DFT results

With r2SCAN, we obtain for Ca2Ga3Sn (Cm, monoclinic) a bulk modulus K of 51 GPa. Calculations on Mg2CoRhGa3 (Cm, monoclinic) (m/n superlattice, m = 1, n = 1) with PET-OMat-S (machine-learned potential) yield a bulk modulus K of 81 GPa. With r2SCAN, we obtain for C15b YMgNi4 a bulk modulus K of 134 GPa. With r2SCAN+rVV10, we obtain for diniobium pentoxide (Nb2O5) (C2/m, monoclinic) a bulk modulus K of 66 GPa. With r2SCAN, we obtain for Sc5Zr4N10 (C2/m, monoclinic) a bulk modulus K of 216 GPa. With r2SCAN, we obtain for L21 Rh2MnSn a bulk modulus K of 187 GPa. Calculations on SrCd2Ga2 (I4/mmm) with r2SCAN yield a bulk modulus K of 53 GPa. Calculations on Ca2Rh4IrB4 (Fmmm, orthorhombic) with r2SCAN yield a bulk modulus K of 184 GPa. Calculations on MgAgBr3 (R-3, rhombohedral) with PBEsol yield a bulk modulus K of 16 GPa. With r2SCAN+rVV10, we obtain for Ni2AsTe2 (P63/mmc) a bulk modulus K of 42 GPa. Calculations on Mg2ZnSe2S (Cc, monoclinic) with r2SCAN+rVV10 yield a bulk modulus K of 59 GPa. With r2SCAN, we obtain for Mg3Ir4Si (I4/mmm) a bulk modulus K of 191 GPa. With r2SCAN, we obtain for BaNi2Si2 (Cmcm) a bulk modulus K of 70 GPa. With r2SCAN+rVV10, we obtain for Sr6Te3SeS2 (C2/m, monoclinic) a bulk modulus K of 43 GPa. With PBEsol, we obtain for Pb5Au2O8 (I4/mmm, tetragonal) a bulk modulus K of 97 GPa. With PET-MAD-S 1.6 (machine-learned potential), we obtain for Ti5TeS3 (Cm, monoclinic) a bulk modulus K of 90 GPa. Calculations on LiIn2Al3S8 (R3m) with r2SCAN+rVV10 yield a bulk modulus K of 77 GPa. With r2SCAN+rVV10, we obtain for MgCdTeSe (Cc, monoclinic) a bulk modulus K of 46 GPa. Calculations on CsNa2Cl3 (P-3m1, trigonal) with HSE06 yield a bulk modulus K of 19 GPa. With r2SCAN, we obtain for FeCo4Ni7 (P-1, triclinic) a bulk modulus K of 215 GPa. Calculations on SrPd4Si2 (P42/mnm, tetragonal) with r2SCAN yield a bulk modulus K of 132 GPa. Calculations on EuPtAl2 (R-3m) with HSE06 yield a bulk modulus K of 64 GPa. Calculations on YOF (Pnma) with r2SCAN yield a bulk modulus K of 151 GPa. In experiments on Dy (P63/mmc), the bulk modulus is 38.4 GPa (measurement temperature between 1 and 300 K). With revPBE, we obtain for alpha-dysprosium a bulk modulus K of 39 GPa. Calculations on MnNiRuGe (F-43m, cubic) with r2SCAN yield a bulk modulus K of 204 GPa. Calculations on SrAgGa3 (I4mm, tetragonal) with PBEsol yield a bulk modulus K of 60 GPa. Calculations on CsNdTa2O7 (P4/mmm) with r2SCAN yield a bulk modulus K of 86 GPa. Calculations on Mn2Cu3Au4 (C2/m) with r2SCAN yield a bulk modulus K of 141 GPa. With PBEsol, we obtain for LiCuAl2S4 (I-4) a bulk modulus K of 67 GPa. With r2SCAN+U+rVV10, we obtain for Cs2NaMoBr6 (Fm-3m, cubic) a bulk modulus K of 23 GPa. Calculations on Sb3As2 (R-3m, rhombohedral) with r2SCAN+rVV10 yield a bulk modulus K of 73 GPa. Calculations on titanium(II) selenide (TiSe) (P-6m2, hexagonal) with r2SCAN yield a bulk modulus K of 123 GPa.